Simulation summary

At the DFT-HSE06 level, TiSnS2Se2 (space group C2/m) shows a calculated band gap of 0.00 eV.

At the r2SCAN+D4 level, WSeS (space group P-3m1) (temperature: 300) shows a lattice thermal conductivity in r2SCAN with dispersion forces at 300 K in the best direction of 107.2 W/(m K), a mean lattice thermal conductivity with one isotope of each element at 300 K by the Boltzmann equation in r2SCAN of 87.18 W/(m K), a share of the heat-carrying phonons' scattering that is by four-phonon collisions at 300 K by the Boltzmann equation in r2SCAN of 3.0 %, a free path beyond which half of the heat is carried at 300 K by the Boltzmann equation in r2SCAN of 286.5 nm, a lattice thermal conductivity along a at 300 K by the Boltzmann equation in r2SCAN of 107.21 W/(m K) and a lattice thermal conductivity along b at 300 K by the Boltzmann equation in r2SCAN of 107.21 W/(m K).

According to Boltzmann equation in r2SCAN+rVV10, with Mg's mass set to 112.4, Mg3CdSe4 (space group P-43m) (temperature: 300, grain: 20, mass of: Mg, mass: 112.4) has a share of the lattice thermal conductivity that is tunnelling between modes at 300 K by the Boltzmann equation in r2SCAN, with one element's mass changed of 1.33 %, a share of the heat-carrying phonons' scattering that is by four-phonon collisions at 300 K by the Boltzmann equation in r2SCAN, with one element's mass changed of 19.6 %, a free path beyond which half of the heat is carried at 300 K by the Boltzmann equation in r2SCAN, with one element's mass changed of 177.2 nm, a lattice thermal conductivity along a at 300 K by the Boltzmann equation in r2SCAN, with one element's mass changed of 10.28 W/(m K), a lattice thermal conductivity along b at 300 K by the Boltzmann equation in r2SCAN, with one element's mass changed of 10.28 W/(m K) and a lattice thermal conductivity along c at 300 K by the Boltzmann equation in r2SCAN, with one element's mass changed of 10.28 W/(m K).

According to DFT-r2SCAN, CuPd2F6 (space group P4_2/mnm) has an energy above hull of 24 meV/atom, a cohesive energy of 3.46 eV/atom and a density of 5.54 g/cm³.

At the DFT-r2SCAN level, BaYCa2Pt (space group P4/mmm) shows a Drude plasma energy (mean over directions) of 2.330 eV, a Drude plasma energy (in the basal plane) of 2.067 eV, a Drude plasma energy (along c) of 2.783 eV, a resistivity times mean free path, ρλ (mean over directions) of 27.43 10⁻¹⁶ Ω m², a resistivity times mean free path, ρλ (in the basal plane) of 32.78 10⁻¹⁶ Ω m² and a resistivity times mean free path, ρλ (along c) of 20.68 10⁻¹⁶ Ω m².

At the r2SCAN+rVV10 level, PbPdCl4 (space group I-4m2) shows an electrons per atom (filled shells, Pb 6s) of 2.0, a band centre from the valence band top (filled shells, Pb 6s) of -6.56 eV, an electrons per atom (filled shells, Pb 6p) of 1.2, an electrons per atom (filled shells, Pd 4d) of 8.8, a band centre from the valence band top (filled shells, Pd 4d) of -1.72 eV and an electrons per atom (filled shells, Cl 3p) of 5.4.

According to r2SCAN+rVV10, InTe (110) deposited on ZnF2 (110), coincidence cell 2 has a shortest distance across of 2.33 Å and an interface dipole of -0.992 eV.

According to r2SCAN+rVV10, MnAl2Te4 (space group P-3m1) has a net moment per magnetic atom with spins free to turn of 0.00 μB.

According to r2SCAN with HSE06 band edges, a vanadium-on-Sn antisite in SrSnV2O8 (space group C2/c) (at the chemical potential limit most favorable to the defect) has a formation energy with Fermi level at valence band top (charge +1) of -2.02 eV, a formation energy with Fermi level at valence band top (charge 0) of 0.29 eV, a formation energy with Fermi level at valence band top (charge -1) of 3.65 eV and a formation energy with Fermi level at valence band top (charge -2) of 8.17 eV.

According to DFT-r2SCAN, Be2PN3 (space group Cmc2_1) (remark: signs depend on the cell's orientation) has a second-harmonic coefficient (d31) of -2.01 pm/V, a second-harmonic coefficient (d32) of -1.62 pm/V and a second-harmonic coefficient (d33) of 1.29 pm/V.

At the DFT-HSE06 level, Pm2O3 (space group Ia-3) (remark: 4f levels left out) shows a calculated band gap of 5.22 eV.

At the DFT-r2SCAN level, Sc4S3 (space group Cmmm) shows a resistivity rise at 300 K of 0.38 % per K, a resistivity at 77 K of 5.8 μΩ cm, a resistivity of 8nm wire along best of three axes at 300 K of 58 μΩ cm, a current weighted mean free path at 300 K of 5.1 nm, a Drude lifetime at 300 K of 12 fs and an electronic thermal conductivity by Wiedemann Franz at 300 K of 15 W/(m K).